formula; symmetry; case; functional; remark; electron effective mass m* [m₀]
PNO; Cc; -; r²SCAN; -; 1.02
LiZr2(AsO4)3; R-3c; -; r²SCAN; -; 2.00
KBeSb; P-6m2; -; GGA-PBEsol; -; 0.43
K2LiGaF6; Fm-3m; at 10 GPa; r²SCAN; -; 0.75
Na2BiCrF8; Cmmm; -; r2SCAN+U; -; 2.30
C6H2B2Cl2O4; P-1; -; TASK; doubtful; 2.99
AlPSe3S; P1; -; r2SCAN+rVV10; -; 0.66
YInO3; R3c; -; LDA; -; 0.39
Cs2Pb2Ti2O7; P-3m1; -; r²SCAN; -; 0.84
As2Se2S; R-3m; -; r2SCAN+rVV10; -; 0.18
Cr(SeO3)2; P21/c; -; r2SCAN+U; -; 2.90
NaInSe2; R-3m; -; r²SCAN; -; 0.37
LiBa4U3O12; Im-3m; -; r2SCAN+U; -; 6.10
PtGeTe; Pca21; -; HSE; -; 0.41
Ca2CdO3; Immm; -; r²SCAN; -; 0.36
C16H16ClNO2; P-1; -; r2SCAN+rVV10; -; 14.00